cubic MoInF6 (Fm-3m, cubic) by HSE06 → magnetic moment 3.00 μB per formula unit
rhombohedral PbHfO3 (R3c, rhombohedral) by PBEsol → magnetic moment 0.00 μB per formula unit
orthorhombic Ba3Pd2Cu (Pnma, orthorhombic) by r2SCAN+rVV10 → magnetic moment 0.00 μB per formula unit
orthorhombic LiMn2Zn2P3 (Imm2, orthorhombic) by r2SCAN+rVV10 → magnetic moment 0.00 μB per formula unit